Calculations on Ga3AlNAs3 (Cm) with hybrid DFT (HSE06) yield a unit-cell volume of 311.2 Å³ and a number of formula units Z of 2.
With DFT (PBEsol), we obtain for CaInFeF6 (P3m1) a cell volume of 124.7 Å³ and a number of atoms in the cell of 9.
Calculations on BiPO5 (Cc) with MACE-MPA-0 (machine-learned potential) yield a cell volume V of 408.6 Å³ and a number of atoms in the cell of 28.
With DFT (r2SCAN), we obtain for K2Na2Nd4Nb2O13 (C2/c) a cell volume of 1419 Å³ and a number of atoms in the cell of 92.
Calculations on Th3CO4 (R-3m) with DFT (r2SCAN) yield a volume of the conventional unit cell (hexagonal axes) of 382.3 Å³, a number of atoms in the cell of 24 and a volume per atom of 15.93 Å³.
Calculations on CsBaBr3 (R3c) with r²SCAN+rVV10 yield a unit cell volume (hexagonal axes) of 1363 Å³ and a number of formula units Z of 6.
Calculations on ThGe (P63/mmc) with DFT (r2SCAN) yield a unit-cell volume (4 atoms) of 137.6 Å³.
With DFT (PBE), we obtain for Ta2VN3 (P-62m) a unit cell volume of 66.03 Å³ and a number of formula units Z of 1.
With r²SCAN+rVV10, we obtain for CsPbBiBr6 (Pc) a volume of the unit cell (18 atoms) of 637.6 Å³.
With r²SCAN+D3(BJ), we obtain for Te3SeO8 (Pm) a unit cell volume (Z = 1) of 180.8 Å³.
Calculations on BaOsF6 (R-3m) with DFT (PBEsol) yield a unit cell volume (hexagonal axes, 24 atoms) of 349.9 Å³.
Calculations on ZrNbO4 (C2/m) with DFT (PBEsol) yield a volume of the conventional unit cell of 332.1 Å³ and a number of formula units Z of 4.